First-principles data

Ac4Mg3Cd [P4/mmm] | DFT-r2SCAN | principal EFG component V_zz at the Cd site -2.30 ×10²¹ V/m² | EFG asymmetry parameter η at the Cd site 0.00
Ni4HfP2 [P42/mnm, No. 136] | DFT-r2SCAN | principal EFG component V_zz at the Hf site -9.23 ×10²¹ V/m² | EFG asymmetry parameter η at the Hf site 0.72 | magnitude of the Hf quadrupole coupling constant 752 MHz | frequency of the uppermost Hf NQR line 152 MHz | principal EFG component V_zz at the Ni site -2.33 ×10²¹ V/m² | EFG asymmetry parameter η at the Ni site 0.56
MnTlF4 [C2/c, No. 15] | r2SCAN+U | principal EFG component V_zz at the Tl site -4.14 ×10²¹ V/m² | EFG asymmetry parameter η at the Tl site 0.99 | principal EFG component V_zz at the Mn site -2.73 ×10²¹ V/m² | EFG asymmetry parameter η at the Mn site 0.31 | magnitude of the Mn quadrupole coupling constant 21.8 MHz | frequency of the uppermost Mn NQR line 6.42 MHz
Sr3Pt3Sn [Cmcm] | DFT-r2SCAN | principal EFG component V_zz at the Sn site 2.94 ×10²¹ V/m²
Ga2RbCsAs2O7 [Imm2, No. 44] | DFT-r2SCAN | principal EFG component V_zz at the Cs site 13.6 ×10²¹ V/m² | EFG asymmetry parameter η at the Cs site 0.69 | magnitude of the Cs quadrupole coupling constant 1.12 MHz | frequency of the uppermost Cs NQR line 0.229 MHz | principal EFG component V_zz at the Rb site 5.19 ×10²¹ V/m² | EFG asymmetry parameter η at the Rb site 0.27
GaSr2Si [P21/m, No. 11] | DFT-r2SCAN | principal EFG component V_zz at the Ga site -1.57 ×10²¹ V/m² | EFG asymmetry parameter η at the Ga site 0.86 | magnitude of the Ga quadrupole coupling constant 6.50 MHz | frequency of the uppermost Ga NQR line 3.63 MHz | principal EFG component V_zz at the Si site 0.94 ×10²¹ V/m² | EFG asymmetry parameter η at the Si site 0.40
PdNaPS4 [I4/mcm, No. 140] | DFT-r2SCAN | principal EFG component V_zz at the Na site 0.32 ×10²¹ V/m² | EFG asymmetry parameter η at the Na site 0.00 | magnitude of the Na quadrupole coupling constant 0.797 MHz | frequency of the uppermost Na NQR line 0.398 MHz | principal EFG component V_zz at the P site -1.48 ×10²¹ V/m² | EFG asymmetry parameter η at the P site 0.00
FeCoAc2O6 [P4/mmm, No. 123] | r2SCAN+U | principal EFG component V_zz at the Ac site 4.90 ×10²¹ V/m² | EFG asymmetry parameter η at the Ac site 0.81
MoBeF5 [C2/c, No. 15] | r2SCAN+U | principal EFG component V_zz at the Be site -0.079 ×10²¹ V/m² | EFG asymmetry parameter η at the Be site 0.69 | magnitude of the Be quadrupole coupling constant 0.101 MHz | frequency of the uppermost Be NQR line 0.054 MHz | principal EFG component V_zz at the Mo site 1.22 ×10²¹ V/m² | EFG asymmetry parameter η at the Mo site 0.14
CoY2GeO6 [P21/c, No. 14] | r2SCAN+U | principal EFG component V_zz at the Ge site 2.06 ×10²¹ V/m² | EFG asymmetry parameter η at the Ge site 0.48 | magnitude of the Ge quadrupole coupling constant 9.78 MHz | frequency of the uppermost Ge NQR line 1.60 MHz
Sn3Zr5P [P63/mcm, No. 193] | DFT-r2SCAN | principal EFG component V_zz at the Sn site -12.6 ×10²¹ V/m² | EFG asymmetry parameter η at the Sn site 0.94 | principal EFG component V_zz at the P site 1.80 ×10²¹ V/m² | EFG asymmetry parameter η at the P site 0.00
PdFe2RbCl8 [C2/m, No. 12] | r2SCAN+U+rVV10 | principal EFG component V_zz at the Rb site -3.24 ×10²¹ V/m² | EFG asymmetry parameter η at the Rb site 0.77 | magnitude of the Rb quadrupole coupling constant 10.5 MHz | frequency of the uppermost Rb NQR line 5.72 MHz | principal EFG component V_zz at the Fe site 4.07 ×10²¹ V/m² | EFG asymmetry parameter η at the Fe site 0.78
La2NHTe [I-4m2, No. 119] | DFT-r2SCAN | principal EFG component V_zz at the La site -16.7 ×10²¹ V/m² | EFG asymmetry parameter η at the La site 0.40 | magnitude of the La quadrupole coupling constant 83.0 MHz | frequency of the uppermost La NQR line 17.5 MHz | principal EFG component V_zz at the N site -0.187 ×10²¹ V/m² | EFG asymmetry parameter η at the N site 0.00
Na2Zn(OH)4 (sodium tetrahydroxyzincate) [P21/c, No. 14] | DFT-r2SCAN | principal EFG component V_zz at the Zn site -3.74 ×10²¹ V/m² | EFG asymmetry parameter η at the Zn site 0.09 | magnitude of the Zn quadrupole coupling constant 11.0 MHz | frequency of the uppermost Zn NQR line 3.30 MHz
Co2MgY2 [Immm, No. 71] | DFT-r2SCAN | principal EFG component V_zz at the Y site -3.20 ×10²¹ V/m² | EFG asymmetry parameter η at the Y site 0.98 | principal EFG component V_zz at the Mg site 2.10 ×10²¹ V/m² | EFG asymmetry parameter η at the Mg site 0.24 | magnitude of the Mg quadrupole coupling constant 10.1 MHz | frequency of the uppermost Mg NQR line 2.99 MHz
Co4CaAs2 [P42/mnm, No. 136] | DFT-r2SCAN | principal EFG component V_zz at the Ca site -1.08 ×10²¹ V/m² | EFG asymmetry parameter η at the Ca site 0.34 | magnitude of the Ca quadrupole coupling constant 1.07 MHz | frequency of the uppermost Ca NQR line 0.226 MHz | principal EFG component V_zz at the Co site 2.80 ×10²¹ V/m² | EFG asymmetry parameter η at the Co site 0.21